Ca2CrAl3 (No. 194) by DFT-r2SCAN => states at the Fermi level 0.42 per eV per atom
Zr3In (No. 221) by DFT-r2SCAN => states at the Fermi level 0.70 per eV per atom